| formula | space group | functional | result |
|---|---|---|---|
| C15H18O2 | P-1 | r2SCAN+rVV10 | unit-cell volume (70 atoms) 628.6 Å³ |
| Si1 Te1 | Fm-3m | r2SCAN+rVV10 | unit-cell volume 190.8 Å³; number of atoms in the cell 8 |
| Cu3 Pt1 Sn4 | P2/m | DFT-PBEsol | unit-cell volume 150.2 Å³; number of formula units Z 1; volume per atom 18.78 Å³ |
| O5 V2 | C2/m | DFT (r2SCAN) | unit-cell volume (Z = 2) 178.5 Å³ |
| Ge5 S4 Se1 | I4/m | DFT-PBEsol | unit-cell volume 390.7 Å³; number of formula units Z 2 |
| Ca1 K2 Te4 Zn2 | C2/m | r2SCAN+SOC | unit-cell volume (Z = 2) 591.7 Å³ |
| Ba12 Hf1 O20 | I4/mmm | DFT (r2SCAN) | unit-cell volume 1200 Å³; number of formula units Z 2; volume per atom 18.18 Å³ |
| Ga1 K1 O2 | P2_12_12_1 | DFT-PBEsol | unit-cell volume 238.9 Å³; number of formula units Z 4 |